Simulation summary

## FeAl2O4 (space group Fd-3m)
r²SCAN0 results
incompressibility: 220 GPa
experimental value: bulk modulus = 210.3 GPa (spinel, 298 K, adiabatic, ultrasonic pulse)

## Ag3YP2S8 (space group C2/c)
DFT (r2SCAN) results
frequency-pressure slope of the highest phonon mode: 5.9 cm-1/GPa
−d ln ω_max/d ln V: 0.40
lowest mode Grüneisen parameter γi, excluding modes below 50 cm-1: 0.21
elastic bulk modulus: 39 GPa